DFT results

La3YPo4 (Pm-3m) was studied in PET-MAD-S 1.6 (machine-learned potential), where its highest zone-centre vibration of the computed cell equals 125.5 cm⁻¹.